DFT (r2SCAN) predicts that the Al-for-Ge or Al-for-Si substitution at the heterointerface of SiO₂ on (001)-oriented Si₀.₇₅Ge₀.₂₅ (at a coverage of 0.83 × 10¹⁴ atoms cm⁻²) (remark: includes band bending; an idealized interface; this method failed its lab check) has a dopant-induced potential step at the SiO₂/Si₀.₇₅Ge₀.₂₅ interface (positive when SiO₂ bands rise relative to Si₀.₇₅Ge₀.₂₅) of 0.44 eV.